lead calcium tin oxide (PbCaSn2O6) [No. 123] / DFT (PBE) / volume of the conventional unit cell 136.9 Å³ / number of formula units Z 1
GaInAsSb [No. 156] / PET-MAD-S 1.6 (machine-learned potential) / unit cell volume 114.7 Å³ / number of atoms in the cell 4 / volume per atom 28.68 Å³
Ti2CsO3F3 [No. 80] / DFT (r2SCAN) / volume of the conventional unit cell (Z = 4) 544.3 Å³
Sc3HfCu2 intermetallic [No. 99] / DFT (PBEsol) / cell volume (6 atoms) 112.4 Å³